{"compound": "HoMgSn intermetallic", "space_group": "I4/mmm, tetragonal", "method": "r²SCAN", "remark": "metallic, and in good metals electrons carry most of the heat", "B/G ratio": 1.47, "vl [km/s]": 4.21, "speed of sound (transverse waves) [km/s]": 2.51, "mean sound speed [km/s]": 2.78, "Debye temperature (ΘD) [K]": 283, "minimum lattice thermal conductivity [W m⁻¹ K⁻¹]": 0.60}
{"compound": "BaHOCl", "space_group": "P63mc, hexagonal", "method": "PBEsol", "lowest ω_opt(Γ) (< 0 if imaginary) [1/cm]": 25.58, "mean electronic dielectric constant ε∞": 2.880, "direction-averaged n(0)": 1.697, "extraordinary minus ordinary refractive index": -0.025}
{"compound": "ML MoSSe (Se side down) contacted by HfTe2", "method": "r²SCAN+rVV10 with HSE06 band edges", "remark": "this method failed a lab check: a barrier's change between two contacts, against spectra", "electron injection barrier [eV]": 1.21, "hole injection barrier [eV]": 0.740}
{"compound": "Cs2AgBi intermetallic", "space_group": "Cmcm, orthorhombic", "method": "HSE06", "calculated band gap [eV]": 1.46}
{"compound": "tetragonal AgGaSe2(101) on top of rhombohedral CuRhO2(01-12)", "method": "r²SCAN+rVV10", "ideal work of separation (W_sep) [J m⁻²]": 1.37, "closest atomic contact across the interface [Å]": 1.90, "interface dipole Δ [eV]": 0.21}
{"compound": "copper titanium nitride CuTi4N3", "space_group": "P63/mmc, hexagonal", "method": "r²SCAN", "N(EF) [per eV per atom]": 0.40}
{"compound": "Ba5As3H", "space_group": "P63/mcm, hexagonal", "method": "r²SCAN+rVV10 shifted to the HSE06 gap", "calculated energy difference ΔE (absorption onset minus band gap) [eV]": 0.30, "lowest photon energy with direct absorption coefficient α_dir ≥ 10 μm⁻¹ [eV]": 1.98, "linear absorption coefficient (direct transitions, 589 nm) [per μm]": 14, "theoretical maximum power conversion efficiency of a 0.5 μm thick solar cell from direct absorption [%]": 26.5}
{"compound": "Sc16Mo7TeO48", "space_group": "Fmmm, orthorhombic", "system": "(100) slab", "method": "r²SCAN", "surface energy γ [J m⁻²]": 0.96}
{"compound": "IBr3", "space_group": "P-1, triclinic", "system": "pressure: 3 GPa", "method": "rev-vdW-DF2", "remark": "doubtful", "harmonic average of the effective mass of holes over crystal directions [m₀]": 1.846}
{"compound": "Cd2SeS", "space_group": "P3m1, trigonal", "system": "interstitial H atom (H_i)", "method": "DD-RSH-CAM", "(+/0) CTL above the VBM [eV]": 2.23, "(+/0) CTL below the CBM [eV]": 0.02}
{"compound": "YCu2Si2", "space_group": "I4/mmm", "method": "r²SCAN", "ρλ product along the least favorable axis [×10⁻¹⁶ Ω m²]": 17.0}
{"compound": "calcium iridium tin boride Ca2Ir2Sn2B", "space_group": "C2/m, monoclinic", "method": "r²SCAN", "CIELAB lightness L*": 71, "CIELAB a* (+ red, − green)": 5, "CIELAB b*": -4, "chroma (C*ab)": 6}
{"compound": "1T-SnSe2", "method": "SG4", "remark": "doubtful: it includes the strain energy of another functional's geometry", "energy relative to the P21/c phase [meV atom⁻¹]": -113.8}
{"compound": "CsK(BH4)2", "space_group": "R-3m, rhombohedral", "method": "r²SCAN", "calculated density [g/cm3]": 1.99, "ΔE vs. competing phases [meV atom⁻¹]": 2, "energy of cohesion [eV atom⁻¹]": 3.17}
{"compound": "TaN(10-10) (P-6m2)/rhombohedral LiNbO3(11-20) interface", "method": "r²SCAN+rVV10 with HSE06 band edges", "remark": "this method failed a lab check: a barrier's change between two metals on one substrate", "electron injection barrier [eV]": 1.46, "hole injection barrier [eV]": 3.57}
{"compound": "sodium copper vanadium sulfide NaCu2VS4", "space_group": "P-42m, tetragonal", "system": "uniaxially strained by +2.4% along [110]", "method": "TM", "conduction-band effective mass [m₀]": 2.97}
{"compound": "Ba2GeTeSe5", "space_group": "Cmc21, orthorhombic", "method": "r²SCAN+rVV10", "zz component of the Ge electric-field-gradient tensor in its principal axis system [×10²¹ V/m²]": 6.18, "asymmetry parameter of the electric field gradient at Ge": 0.57, "modulus of the germanium nuclear quadrupole coupling e²Qq/h [MHz]": 29.3, "highest nuclear quadrupole resonance frequency of germanium [MHz]": 4.75, "zz component of the Te electric-field-gradient tensor in its principal axis system [×10²¹ V/m²]": -61.3, "asymmetry parameter of the electric field gradient at Te": 0.12}
{"compound": "magnesium manganese chromium selenide MgMnCr4Se8", "space_group": "F-43m, cubic", "method": "r²SCAN", "vibrational Helmholtz energy A_vib at 50 K [meV atom⁻¹]": 34, "vibrational Helmholtz energy A_vib at 100 K [meV atom⁻¹]": 30, "vibrational Helmholtz energy A_vib at 200 K [meV atom⁻¹]": 13, "vibrational Helmholtz energy A_vib at 298 K [meV atom⁻¹]": -14, "vibrational Helmholtz energy A_vib at 600 K [meV atom⁻¹]": -142, "vibrational Helmholtz energy A_vib at 1000 K [meV atom⁻¹]": -370}
{"compound": "Ga2Te3", "space_group": "I41md", "experimental value": "Ga2Te3 (α, cubic, F-43m): electron mass 0.39 m_e", "method": "r²SCAN", "conduction-band effective mass [m₀]": 0.38}
{"compound": "CaIn2Bi3", "space_group": "C2/c", "method": "r²SCAN+rVV10", "bare plasma frequency ωpl [eV]": 4.59, "root-mean-square Fermi velocity [×10⁵ m/s]": 7.27, "resistivity–mean free path product (ρλ) [×10⁻¹⁶ Ω m²]": 18.3, "lowest free-carrier plasma energy [eV]": 4.34, "ωp,max [eV]": 4.73, "ρ × λ (best axis) [×10⁻¹⁶ Ω m²]": 16.5}
{"compound": "yttrium scandium phosphide YSc5P6", "space_group": "C2/m, monoclinic", "method": "r²SCAN", "C46 [GPa]": 17.2}
{"compound": "Co3V2O8", "space_group": "P-1", "method": "r²SCAN", "lowest ω_opt(Γ) (< 0 if imaginary) [1/cm]": 63.41}
{"compound": "rubidium tungsten oxide Rb2WO4", "space_group": "C2/m, monoclinic", "system": "interstitial Rb (Rb_i)", "method": "r²SCAN with HSE06 band edges", "remark": "further charges may be stable", "(+/0) CTL above the VBM [eV]": 4.73, "(+/0) CTL below the CBM [eV]": 1.44}
{"compound": "zirconium ruthenium silicide Zr2Ru5Si3", "space_group": "Cmc21, orthorhombic", "method": "r²SCAN", "PDOS(EF) of zirconium 4d orbitals per eV per atom of Zr": 0.62, "PDOS(EF) of ruthenium 4d orbitals per eV per atom of Ru": 0.76, "PDOS(EF) of silicon 3p orbitals per eV per atom of Si": 0.23}